Simulation summary

Q: What does PET-OMat-S (machine-learned potential) give for Ge1 Hf1 Zn2 [P4/mmm, no. 123]?
A: The unit cell volume (Z = 1) is 66.26 Å³.

Task: estimate the r2SCAN result for Co6 Ge4 Si2 Zr1 [P-6m2, no. 187].
Answer: unit cell volume (Z = 1) 162.7 Å³ and volume per atom 12.52 Å³

Q: What does PET-MAD-S 1.6 (machine-learned potential) give for Cd3 S2 Te1 [C2/m, no. 12]?
A: The unit-cell volume (Z = 4) is 549.9 Å³.

Task: estimate the LDA result for YRh3C [Pm-3m].
Answer: conventional cell volume 69.02 Å³, number of atoms in the cell 5 and volume per atom 13.80 Å³

Task: estimate the PBEsol result for S3 Se1 Te1 Zn5 [Imm2, no. 44].
Answer: cell volume V 428.7 Å³, number of atoms in the cell 20 and volume per atom 21.44 Å³

Task: estimate the r2SCAN result for Ag3 Ca6 Cu1 [P2<sub>1</sub>/m, no. 11].
Answer: conventional cell volume 596.8 Å³ and number of atoms in the cell 20

Q: What does PBE+D3 give for Al1 As4 B3 [P-6m2, no. 187]?
A: The cell volume V (8 atoms) is 165.4 Å³.

Task: estimate the r2SCAN+rVV10 result for antimony pentaselenide (Sb<sub>2</sub>Se<sub>5</sub>) [Ama2, no. 40].
Answer: conventional cell volume (28 atoms) 850.6 Å³

Task: estimate the r2SCAN result for K1 Li1 O2 [Pmmn, no. 59].
Answer: volume of the unit cell 109.8 Å³, number of formula units Z 2 and volume per atom 13.72 Å³

Task: estimate the HSE06 result for SrCu2Sn2 [C2/m].
Answer: unit cell volume (10 atoms) 226.4 Å³

Task: estimate the LDA result for N8 Si3 Sn3 [Cc, no. 9].
Answer: unit cell volume 727.6 Å³ and number of formula units Z 4

Q: What does r2SCAN give for Ge1 O5 Ru2 [P2<sub>1</sub>, no. 4]?
A: The unit-cell volume is 1654 Å³ and the number of formula units Z is 20.

Task: estimate the r2SCAN result for C1 Hf2 N2 Zr1 [Immm, no. 71].
Answer: conventional cell volume (12 atoms) 144.7 Å³ and volume per atom 12.06 Å³

Q: What does r2SCAN+U give for RbMoF6 [Immm]?
A: The unit cell volume (16 atoms) is 415.0 Å³.

Q: What does r2SCAN, at 300 K with vibrations give for gadolinium hexaboride (GdB<sub>6</sub>) [Pm-3m, no. 221]?
A: The conventional cell volume (Z = 1) is 69.93 Å³.

Q: What does HSE06 give for Pb1 Te2 Zn1 [P-4m2, no. 115]?
A: The conventional cell volume is 297.3 Å³, the number of atoms in the cell is 8 and the volume per atom is 37.17 Å³.

Q: What does HSEsol give for Ca1 In1 Li2 S4 [I-42m, no. 121]?
A: The volume of the unit cell (Z = 2) is 322.1 Å³.

Task: estimate the r2SCAN result for Al1 B2 Fe2 [Pbam, no. 55].
Answer: cell volume 268.5 Å³ and number of atoms in the cell 30

Task: estimate the r2SCAN+rVV10 result for Ba1 Br2 F2 Pb1 [P4mm, no. 99].
Answer: cell volume (Z = 1) 140.0 Å³

Task: estimate the PBEsol result for Au1 Pd2 Rh1 Sc4 [R-3m, no. 166].
Answer: volume of the conventional unit cell (hexagonal axes) 420.5 Å³ and number of atoms in the cell 24

Task: estimate the PET-OMAD-S (machine-learned potential) result for Nb1 P1 S1 [Immm, no. 71].
Answer: unit cell volume 189.8 Å³ and number of formula units Z 4

Q: What does optB88-vdW give for Al3 B1 N3 P1 [P3m1, no. 156]?
A: The cell volume V (Z = 1) is 88.62 Å³.

Task: estimate the HSE06 result for PbSb2O6 [P-31m].
Answer: volume of the unit cell (Z = 1) 132.8 Å³

Task: estimate the r2SCAN result for Au2 Co1 Ga2 [P3m1, no. 156] (remark: doubtful).
Answer: cell volume V (5 atoms) 84.57 Å³

Q: What does r2SCAN give for GaBiV2O8 [P-1]?
A: The volume of the conventional unit cell is 280.8 Å³ and the number of atoms in the cell is 24.

Task: estimate the PET-OMat-S (machine-learned potential) result for Co1 Gd1 Pb1 Si2 [Fmm2, no. 42].
Answer: unit cell volume (20 atoms) 383.6 Å³

Q: What does r2SCAN give for Al2 In1 N3 [P3m1, no. 156]?
A: The unit cell volume is 144.6 Å³ and the number of atoms in the cell is 12.

Q: What does HSE06 give for Fr1 H1 Ni1 [Cmcm, no. 63]?
A: The conventional cell volume (12 atoms) is 294.4 Å³.

Q: What does PBEsol give for Ga1 Si2 Zr2 [C2/c, no. 15]?
A: The unit cell volume is 332.9 Å³ and the number of atoms in the cell is 20.

Task: estimate the r2SCAN result for Ag1 Cd2 Cu3 Se8 Si2 [C2, no. 5].
Answer: cell volume 741.6 Å³ and number of formula units Z 2

Task: estimate the PBE result for D022 tantalum trialuminide [I4/mmm, no. 139].
Answer: unit cell volume 127.6 Å³, number of atoms in the cell 8 and volume per atom 15.94 Å³

Task: estimate the PBEsol result for Al1 Cu1 Lu1 [P-62m, no. 189].
Answer: volume of the unit cell (Z = 3) 157.8 Å³ and volume per atom 17.54 Å³